Simulation summary

| Formula | Space group | Method | Unit cell volume [Å³] | Number of atoms in the cell | Volume per atom [Å³] |
|---|---|---|---|---|---|
| yttrium diselenide | P4/nmm | r2SCAN | 137.6 | 6 | 22.94 |